Calculations on As₂BaCaMnO₂Zn₂ (I4mm, No. 107) with r2SCAN meta-GGA (remark: another spin order may be lower) yield a magnetic moment of 4.86 μB/formula unit.